Ce1 Cl6 U1 (P-6, #174) by r²SCAN+U → cell volume per atom 26.5 Å³ per atom
Ba5 Dy8 O21 Zn4 (I4/m, #87) by DFT-r2SCAN → heat capacity per unit mass at constant volume and 298 K 0.311 J g⁻¹ K⁻¹
Cu2 O5 Ru1 (C2/m, #12) by r²SCAN+U → electric field gradient (EFG) Vzz at ruthenium nuclei -3.05 ×10²¹ V/m², η of the EFG at Ru 0.91, absolute value of eQV_zz/h at the ruthenium nucleus 33.9 MHz, max. NQR freq. (Ru) 9.10 MHz
rock-salt KCl, free holes by r²SCAN + spin-orbit coupling → thermoelectric power (TEP) at 900 K with doping of 1e+18 per cubic centimetre 884 uV/K, thermoelectric power (TEP) at 900 K with doping of 1e+19 per cubic centimetre 686 uV/K, thermoelectric power (TEP) at 900 K with doping of 1e+20 per cubic centimetre 488 uV/K, thermoelectric power (TEP) at 900 K with doping of 1e+21 per cubic centimetre 295 uV/K
Cr1 Ta4 (I4/m, #87) by DFT-r2SCAN → stiffness coefficient c11 294 GPa, stiffness coefficient c12 172 GPa, stiffness coefficient c13 164 GPa, stiffness coefficient c33 302 GPa, stiffness coefficient c44 52.1 GPa, stiffness coefficient c66 61.3 GPa
O9 Os1 P3 (P-1, #2) by DFT-r2SCAN → E above hull 18 meV/atom, crystal binding energy relative to isolated atoms 5.28 eV per atom, ρ_calc 3.88 g/cm3, formation energy with SOC -1.917 eV per atom
Ga2 I3 Tl1 (I4/mmm, #139) by r²SCAN+rVV10 → energy separation between the two highest valence bands 0.24 eV
Al1 O6 Pt3 (R3m, #160) by DFT-r2SCAN → cell volume per atom 11.8 Å³ per atom
Ba2AlSb2 (Ibam) by r²SCAN+rVV10 → stiffness coefficient c11 69.4 GPa, stiffness coefficient c12 22.0 GPa, stiffness coefficient c13 16.7 GPa, stiffness coefficient c22 74.7 GPa, stiffness coefficient c23 9.8 GPa, stiffness coefficient c33 70.4 GPa
Fe2 N3 Na1 Sr2 (C2/c, #15) by DFT-r2SCAN → highest spin magnetic moment among all atomic sites 2.727 μ_B
La3 O24 Y13 (C2, #5), T = 300 K by DFT-r2SCAN → phonon thermal conductivity along the a axis 7.9 W m-1 K-1, κ_lat (b axis) 7.8 W m-1 K-1, κL along c 8.2 W m-1 K-1
Pb1 Si1 Sn2 (I-42d, #122), under uniaxial strain of -1% in the [110] direction by OFR2 → average DOS within approximately ±0.2 eV of the Fermi level 0.060 states/eV per atom